First-principles data

When LaSF in P6$_{3}$/mmc is calculated with r²SCAN, the vib. entropy (50 K) is 8.1 J/(mol K), the vib. entropy (100 K) is 27.9 J/(mol K), the vib. entropy (200 K) is 64.2 J/(mol K), the vib. entropy (298 K) is 90.6 J/(mol K), the vib. entropy (600 K) is 140.4 J/(mol K) and the vib. entropy (1000 K) is 177.9 J/(mol K).
We ran r²SCAN on Pt3DyB in P4mm and found that its vib. entropy (50 K) is 26.5 J/(mol K), its vib. entropy (100 K) is 73.0 J/(mol K), its vib. entropy (200 K) is 138.0 J/(mol K), its vib. entropy (298 K) is 181.5 J/(mol K), its vib. entropy (600 K) is 264.0 J/(mol K) and its vib. entropy (1000 K) is 327.0 J/(mol K).